Within PBEsol, InSi₂TaO₈ (I4̄m2) is found to have a volume of the conventional unit cell of 255.1 Å³, a number of formula units Z of 2 and a volume per atom of 10.63 Å³.

Within r²SCAN, lithium scandium oxide (I4₁/amd) is found to have a volume of the conventional unit cell of 162.1 Å³ and a number of atoms in the cell of 16.

rhombohedral nickel subselenide (R32) was studied in PBE, where its volume of the conventional unit cell (hexagonal axes, 15 atoms) equals 229.8 Å³.

K₄AgPO₄ (P2₁/m) was studied in r²SCAN, where its volume of the conventional unit cell (Z = 2) equals 405.4 Å³ and its volume per atom equals 20.27 Å³.